DFT results

Stillinger-Weber (force field) predicts that Cd2HgZn5S8 (Pm, #6) has a cell volume V of 346.2 Å³, a number of formula units Z of 1 and a volume per atom of 21.64 Å³. DFT-r2SCAN predicts that Na8Ta9N18 (C2/m, #12) has a cell volume V of 858.9 Å³ and a number of formula units Z of 2. r2SCAN+rVV10 gives LiPbIO6 (P312) a cell volume V (9 atoms) of 100.9 Å³. DFT-PBE gives Ge5Sn7 (P3m1, #156) a cell volume V of 374.8 Å³ and a number of atoms in the cell of 12. DFT-PBE gives Zr3N4 (R-3, #148) a cell volume V (hexagonal axes, Z = 6) of 763.6 Å³. DFT-r2SCAN predicts that SnO2 (Imm2) has a cell volume V of 215.8 Å³ and a number of formula units Z of 6. WC predicts that SrPb (Cmcm, #63) has a cell volume V of 283.9 Å³ and a number of formula units Z of 4. DFT-PBEsol gives GePbCSn (Pmm2, #25) a cell volume V of 95.30 Å³ and a number of atoms in the cell of 4. DFT-r2SCAN gives FeAsP (P212121) a cell volume V of 165.1 Å³ and a number of formula units Z of 4. DFT-r2SCAN gives Ca2TiO4 (P42/ncm) a cell volume V (28 atoms) of 346.9 Å³. DFT-r2SCAN predicts that HgAu2F8 (P4/mcc, #124) has a cell volume V (Z = 2) of 350.0 Å³. MACE-MPA-0 (machine-learned potential) gives TaNb2Ti2Mo (Cmmm, #65) a cell volume V of 207.1 Å³ and a number of atoms in the cell of 12. DFT-r2SCAN gives ScSi3 (Pmma) a cell volume V (Z = 20) of 1528 Å³. SOGGA gives NbRu2Cu (P4/mmm, #123) a cell volume V (4 atoms) of 54.63 Å³. MS-B86bl gives GeSi3 (R-3, #148) a cell volume V (hexagonal axes) of 452.9 Å³, a number of formula units Z of 6 and a volume per atom of 18.87 Å³. MACE-MPA-0 (machine-learned potential) predicts that Al2Ga2N2PAs (Pm, #6) (remark: doubtful: it relaxed to a cell whose proportions differ from the given one's by over 8%) has a cell volume V of 126.1 Å³ and a number of atoms in the cell of 8. DFT-r2SCAN predicts that Cr4Ru (I4/m, #87) has a cell volume V (Z = 2) of 117.7 Å³ and a volume per atom of 11.77 Å³. r2SCAN+rVV10 predicts that wurtzite BeSe has a cell volume V of 68.28 Å³ and a number of formula units Z of 2. DFT-r2SCAN gives HfGa4Al (P21/m) a cell volume V of 207.7 Å³, a number of formula units Z of 2 and a volume per atom of 17.31 Å³. DFT-r2SCAN predicts that LiScIr2H6 (Fm-3m, #225) has a cell volume V (Z = 4) of 344.0 Å³. SevenNet-l3i5 (machine-learned potential) gives Hf2OCl5 (I4/mmm, #139) a cell volume V (16 atoms) of 447.8 Å³. DFT (LDA) gives cubic Laves phase SrPd2 (Fd-3m, #227) a cell volume V of 454.6 Å³, a number of atoms in the cell of 24 and a volume per atom of 18.94 Å³. DFT-PBEsol gives RuPtNiSi6 (Imm2, #44) a cell volume V (Z = 2) of 261.3 Å³ and a volume per atom of 14.52 Å³. MACE-MPA-0 (machine-learned potential) predicts that Ni2P (I4/mcm, #140) has a cell volume V (12 atoms) of 137.5 Å³ and a volume per atom of 11.46 Å³.